DFT results

cubic Sr₃Ta₄O₁₂ (space group Im3̄, No. 204) by r2SCAN -> high-energy cut-off of the phonon spectrum 110 meV
rhombohedral Ti₂Sn₃C₅ (space group R3m, No. 160) by PET-OMAD-S (machine-learned potential) -> lowest ω_opt(Γ) (< 0 if imaginary) 69.63 1/cm, lattice thermal conductivity (κ_xx + κ_yy + κ_zz)/3 at 300 K 44.37 W/(m K), basal-plane (⊥ c) lattice thermal conductivity at T = 300 K 57.75 W/(m K), c-axis component of the lattice thermal conductivity tensor at 300 K 17.62 W/(m K), κ_l,avg (300 K, no isotope scattering) 53.41 W/(m K)